Computed values

TlGdSiSe4 (P2_1), 155Gd Mössbauer spectrum / r2SCAN+rVV10 / Gd Mössbauer isomer shift with respect to a source in SmPd3: 0.57 mm/s / quadrupole coupling eQV_zz at the Gd site: -3.04 mm/s / main component V_zz of the EFG tensor at Gd: -6.91 ×10²¹ V/m² / η of the EFG at Gd: 0.78